Calculations on KCu4S3 (space group P4/mmm) with PBEsol yield an electrical resistivity anisotropy ratio (max/min) of 5.54, a phonon-limited electrical resistivity at 300 K in the lowest-resistivity direction of 47.73 uOhm cm and an electrical resistivity of a square nanowire 8 nm wide at 300 K of 70.9 uOhm cm.
Calculations on Li2H (space group P-3m1) with PBEsol yield an electrical resistivity anisotropy ratio (max/min) of 1.35, a phonon-limited electrical resistivity at 300 K in the lowest-resistivity direction of 14.08 uOhm cm and an electrical resistivity of a square nanowire 8 nm wide at 300 K of 35.0 uOhm cm.
Calculations on YbHg3 (space group P6_3/mmc) with PBEsol yield an electrical resistivity anisotropy ratio (max/min) of 1.04, a phonon-limited electrical resistivity at 300 K in the lowest-resistivity direction of 17.08 uOhm cm, an electrical resistivity of a square nanowire 8 nm wide at 300 K of 30.7 uOhm cm, a Drude relaxation time at 300 K of 10.3 fs, a PBEsol plasma energy of 5.24 eV and a Ziman resistivity ρe-ph at T = 77 K of 4.08 uOhm cm.